Calculated properties

r²SCAN+rVV10 gives triclinic K2W4O13 (P-1, #2) a unit cell volume of 275.9 Å³ and a number of atoms in the cell of 19.
r²SCAN+rVV10 gives YAu (Cmcm) a unit cell volume of 187.6 Å³, a number of atoms in the cell of 8 and a volume per atom of 23.45 Å³.
PBEsol predicts that rhombohedral SrFe2HfO6 (R32, #155) has a unit cell volume (hexagonal axes) of 317.5 Å³, a number of formula units Z of 3 and a volume per atom of 10.58 Å³.
MACE-MPA-0 (a learned potential that was trained on PBE), at its own relaxed structure and not DFT's gives β-Ti3Au a conventional cell volume of 131.8 Å³, a number of formula units Z of 2 and a volume per atom of 16.48 Å³.
HSE03 gives orthorhombic ZrAgGa (Amm2, #38) a cell volume of 110.3 Å³ and a number of atoms in the cell of 6.
EAM (force field) gives monoclinic Ni3Al4 (C2/m, #12) a unit cell volume (14 atoms) of 194.6 Å³.
LDA gives tetragonal BaAgSeF (P4/nmm, #129) a unit-cell volume of 165.2 Å³ and a number of atoms in the cell of 8.
r²SCAN+rVV10 predicts that triclinic YbSiBr6 (P-1, #2) has a unit cell volume of 2255 Å³ and a number of atoms in the cell of 64.
r²SCAN predicts that triclinic MgB3N3Se (P-1, #2) has a unit-cell volume of 227.2 Å³ and a number of formula units Z of 2.
N12 predicts that rhombohedral SnSi6C2Ge5 (R3m, #160) has a conventional cell volume (hexagonal axes) of 774.0 Å³ and a number of formula units Z of 3.
r²SCAN predicts that NiPdSn4 (P4/mmm) has a unit cell volume (6 atoms) of 128.4 Å³.
PBEsol predicts that Cd2SnSiO6 (R3) has a cell volume V (hexagonal axes) of 350.5 Å³ and a number of formula units Z of 3.
PBEsol gives Al3B4N5As2 (Imm2) a unit cell volume of 275.4 Å³, a number of atoms in the cell of 28 and a volume per atom of 9.835 Å³.
PET-OMat-S (machine-learned potential) gives rhombohedral Ti2Zr3Al (R32, #155) a unit cell volume (hexagonal axes, 18 atoms) of 362.5 Å³.
r²SCAN predicts that Cu27Pb2Sn24Bi4 (C2/m) has a volume of the conventional unit cell (Z = 2) of 2252 Å³ and a volume per atom of 19.75 Å³.
PET-OMATPES (a learned potential that was trained on r²SCAN), at its own relaxed structure and not DFT's gives orthorhombic Ba2SiO4 (Pnma, #62) a conventional cell volume of 446.6 Å³ and a number of formula units Z of 4.
SG4 predicts that Au4Si (I-42m) has a unit-cell volume (10 atoms) of 174.1 Å³.
r²SCAN gives tetragonal Hf4Ge5Sb3 (P4mm, #99) a cell volume V of 242.8 Å³ and a number of formula units Z of 1.
PET-MAD-S 1.6 (machine-learned potential) predicts that trigonal IrCuAl3 (P3m1, #156) has a cell volume of 76.02 Å³ and a number of formula units Z of 1.
PBEsol gives monoclinic Co2AgAl2 (Cm, #8) a conventional cell volume of 130.9 Å³ and a number of atoms in the cell of 10.
r²SCAN predicts that tetragonal SrMgCd5 (I-4m2, #119) has a unit cell volume (Z = 2) of 332.2 Å³ and a volume per atom of 23.73 Å³.
r²SCAN+rVV10 gives orthorhombic PtNi5Al6 (Cmmm, #65) a conventional cell volume of 291.4 Å³ and a number of atoms in the cell of 24.
PET-OMat-S (machine-learned potential) predicts that γ-Si3N4 (Fd-3m, #227) has a volume of the conventional unit cell of 472.2 Å³ and a number of atoms in the cell of 56.
r²SCAN predicts that monoclinic BaTe2O7 (C2/c, #15) has a unit cell volume (Z = 4) of 531.6 Å³.
PBEsol gives rhombohedral ordered Cs2S0.5Se0.5 (R-3m, #166) a cell volume (hexagonal axes, 18 atoms) of 811.7 Å³.
PBEsol gives tetragonal CdZn3S4 (P-4m2, #115) a cell volume V of 163.9 Å³ and a number of formula units Z of 1.
r²SCAN+D4 predicts that monoclinic Bi(TeO3)I (P2_1/c, #14) has a conventional cell volume of 506.4 Å³ and a number of formula units Z of 4.
r²SCAN+rVV10 gives tetragonal Sr2LaO3 (I4/mmm, #139) a cell volume V (12 atoms) of 202.6 Å³.
PBE predicts that monoclinic Ba3ClF5 (P2_1/m, #11) has a cell volume V (Z = 2) of 366.3 Å³.
r²SCAN predicts that monoclinic In2WO5 (P2_1/c, #14) has a unit cell volume of 446.4 Å³ and a number of atoms in the cell of 32.
PBEsol predicts that tetragonal TaGe (I4_1md, #109) has a unit cell volume of 140.1 Å³ and a number of atoms in the cell of 8.
MACE-MPA-0 (machine-learned potential) gives Sn8Bi2AsP3 (Pm) (remark: doubtful: it relaxed to a cell whose proportions differ from the given one's by over 8%) a unit cell volume of 370.4 Å³ and a number of atoms in the cell of 14.